Simulation summary

r²SCAN+rVV10 run on amorphous germanium-tellurium-selenium (15 at.% Ge, 45 at.% Te and 40 at.% Se) (remark: a learned potential made the glass) finished: phonon contribution to the entropy at 300 K = 5.52 k_B per atom, phonon zero-point energy = 22.5 meV per atom
DFT-r2SCAN run on FeNiPd4 (space group Cmmm) finished: energy above the convex hull = 0.0 meV per atom, cohesive energy Ec = 4.42 eV per atom, DOS at the Fermi level = 0.60 per eV per atom, band-structure Sommerfeld coefficient γ_band = 8.52 mJ/(mol K²), calculated density = 10.8 g/cm³
DFT-r2SCAN run on Mn3SnGe2 (space group P6/mmm) finished: energy above the convex hull = 82 meV per atom, cohesive energy Ec = 3.52 eV per atom, DOS at the Fermi level = 0.44 per eV per atom, band-structure Sommerfeld coefficient γ_band = 6.18 mJ/(mol K²), calculated density = 6.94 g/cm³, ΔEf with SOC = -0.072 eV per atom
DFT-r2SCAN run on Sr2ScGaO5 (space group Ima2) finished: heat capacity at 50 K and constant volume = 32.4 J/(mol K), heat capacity at 100 K and constant volume = 86.4 J/(mol K), heat capacity at 200 K and constant volume = 151.2 J/(mol K), heat capacity at 298 K and constant volume = 181.8 J/(mol K), heat capacity at 600 K and constant volume = 211.5 J/(mol K), heat capacity at 1000 K and constant volume = 219.6 J/(mol K)